Crystal	Symmetry	System	Functional	Remark	Result
KZr(HPO₄)(PO₄)	P2/c, monoclinic	Ba replacing K (BaK), 2e (0, 0.02, 0.25)	r²SCAN with HSE06 band edges	further charges may be stable	number of unpaired electrons per defect of charge +1 0.00; number of unpaired electrons per defect of charge 0 1
UBC	Cmcm, orthorhombic	-	r2SCAN	-	density of states at the Fermi level 0.73 per eV per atom
SrZrGeO5	C2/c	-	r2SCAN	-	self-trapping energy EST for electrons 0.20 eV; electron polaron level depth (E_CBM − ε_pol) 2.01 eV; electron self-trapping energy at a metal or metalloid site 0.20 eV
SrCaNI	P-6m2	-	PBEsol+D3(BJ)	-	min. optical phonon freq. at Γ (imag. as negative) 54.81 1/cm
ScPt3In2	Cmmm	-	r2SCAN	-	real part of the relative permittivity at 633 nm -0.67; optical dielectric constant (imaginary part, 633 nm) 22
HfNi4Al3	P4/mmm	-	r2SCAN	-	formation enthalpy -0.6 eV atom⁻¹
C₉H₅ClFNO₂S	P2₁/c, monoclinic	-	r²SCAN+rVV10	-	calculated Eg 2.7 eV
delafossite CuRhO2	R-3m	C on O's site	HSE06	further charges may be stable	(0/1-) level relative to the valence band maximum 1.05 eV; (0/1-) level's depth below the conduction band minimum 1.21 eV; (1-/2-) level relative to the valence band maximum 1.79 eV; (1-/2-) level's depth below the conduction band minimum 0.46 eV
silver aluminum fluoride Ag₂AlF₅	Immm, orthorhombic	hole transport	HSE06 + spin-orbit coupling	The holes are so heavy that they may hop rather than move in bands, which the calculation assumes	thermoelectric power (TEP) at 900 K with doping of 1e+18 per cubic centimetre 896 μV K⁻¹; thermoelectric power (TEP) at 900 K with doping of 1e+19 per cubic centimetre 698 μV K⁻¹; thermoelectric power (TEP) at 900 K with doping of 1e+20 per cubic centimetre 500 μV K⁻¹; thermoelectric power (TEP) at 900 K with doping of 1e+21 per cubic centimetre 304 μV K⁻¹
cobalt palladium chloride CoPdCl₄	C2/c, monoclinic	-	r²SCAN+U+rVV10 shifted to the HSE06 gap	-	static index of refraction (electronic only) 2.02; ε∞ 4.08; refractive index at a wavelength of 589 nm 2.09; long-wavelength refractive-index anisotropy 0.309; double refraction for 589 nm light 0.366; Abbe number 16
LaPd₂ intermetallic	Cmcm, orthorhombic	-	r2SCAN	-	theoretical density 9.18 g cm⁻³; energy relative to competing phases 22 meV/atom; atomization energy per atom 4.88 eV atom⁻¹; Fermi-level density of states 0.43 per eV per atom
TiCoZn2	Pmmn	-	r²SCAN + spin-orbit coupling	-	m_orb(Co) for M ∥ b 0.050 Bohr magnetons
Pd₅CuAl₆ intermetallic	Cmmm, orthorhombic	-	r2SCAN	-	elastic constant C11 267 GPa; elastic constant C12 79.4 GPa; elastic constant C13 148 GPa; elastic constant C22 270 GPa; elastic constant C23 146 GPa; elastic constant C33 203 GPa
Im-3m Ta(110) on I4/mcm CuAl2(110)	-	-	r²SCAN+rVV10	-	work of interfacial separation 3.82 J/m2; minimum interfacial distance 2.67 Å; contact potential difference 0.539 eV
Ta2TiSi3C6	P3m1	-	HSE06	doubtful: it includes the strain energy of another functional's geometry	formation enthalpy -0.1 eV atom⁻¹
lithium ruthenium bromide Li₂RuBr₆	P3̄1m, trigonal	-	r²SCAN+D3(BJ)	-	average volume per atom 25 Å³/atom
Sc₅AuCu₄ intermetallic	P4/mmm, tetragonal	-	PBEsol	-	average volume per atom 17 Å³/atom
barium iron titanium oxide Ba₄FeTi₂O₁₀	Cmce, orthorhombic	absolute temperature 300 K	r²SCAN+U	-	median mean free path of heat carriers 12 nm; v_median of heat-carrying phonons 2.5 km s⁻¹; median relaxation time of heat-carrying phonons 4.8 ps
scandium sulfide Sc₅S₆	C2/m, monoclinic	-	r2SCAN	-	worst-axis ρ0λ 19.7 ×10⁻¹⁶ Ω m²
Sc₃Pt₄Ga₄ intermetallic	Immm, orthorhombic	-	r2SCAN	-	density of states at the Fermi level 0.59 per eV per atom
Co4InO8	C2/m	-	r²SCAN+U shifted to the HSE06 gap	-	static index of refraction (electronic only) 2.44; ε∞ 5.95; refractive index at a wavelength of 589 nm 2.72; long-wavelength refractive-index anisotropy 0.382; double refraction for 589 nm light 0.692; optical absorption edge at 1 μm⁻¹ (direct transitions only) 2.28 eV
HfPdIn	P-62m	-	r2SCAN	-	rigidity modulus 58.1 GPa; Young's modulus of elasticity 153 GPa; Poisson coefficient 0.32; theoretical density 11.6 g cm⁻³; K 139 GPa; universal anisotropy index A^U 1.1
BaAgZn intermetallic	P6₃/mmc, hexagonal	-	r2SCAN	-	incompressibility 34 GPa
Sr₂GaSbSe₅	Cmc2₁, orthorhombic	absolute temperature 600 K	r²SCAN+rVV10	-	a-axis lattice thermal conductivity of a single 100 nm grain 1.0 W/mK; intragranular κ_lat along the b axis (grain size 100 nm) 0.41 W/mK; c-axis κph within one 100 nm crystallite 0.48 W/mK
plutonium indium carbide Pu₆In₂C	Fm3̄m, cubic	-	r2SCAN	-	average volume per atom 25 Å³/atom
PtSe₂/PtS₂ heterobilayer	-	-	r²SCAN+rVV10 with HSE06 band edges	this method failed a lab check: barrier for holes	VBM of PtS₂ relative to PtSe₂ -0.990 eV
Ta₃ReRu intermetallic	P4/mmm, tetragonal	-	r2SCAN	-	volume magnetization μ0M 0.037 T; spin polarization P at the Fermi energy 23 %
SrPt2P	P6222	-	r2SCAN	-	mean imaginary part of the interband dielectric function from 800 to 2500 nm 22
lithium tantalum oxide LiTaO₃	Pnma, orthorhombic	electron carriers	r²SCAN + spin-orbit coupling	-	thermoelectric power (TEP) at 300 K with doping of 1e+18 per cubic centimetre -509 μV K⁻¹; thermoelectric power (TEP) at 300 K with doping of 1e+19 per cubic centimetre -313 μV K⁻¹; thermoelectric power (TEP) at 300 K with doping of 1e+20 per cubic centimetre -136 μV K⁻¹; thermoelectric power (TEP) at 300 K with doping of 1e+21 per cubic centimetre -37 μV K⁻¹
C₂H₆N₂O	P2₁2₁2₁, orthorhombic	-	r²SCAN+rVV10 shifted to the HSE06 gap	-	static index of refraction (electronic only) 1.56; ε∞ 2.45; refractive index at a wavelength of 589 nm 1.58; long-wavelength refractive-index anisotropy 0.100; double refraction for 589 nm light 0.104; Abbe number 54
Y₇C₃OI₆	Pmma, orthorhombic	-	r²SCAN+rVV10	-	electronic density of states N(EF) with SO coupling 0.24 per eV per atom
Cs2MgInBr6	Fm-3m	-	G0W0 from r²SCAN	-	Fermi-level band narrowing in r2SCAN-based single-shot GW -5 %; width of the occupied bands in r²SCAN-based single-shot GW 1.54 eV; G_0W_0(r²SCAN) QP spectral weight Z at the Fermi energy 0.545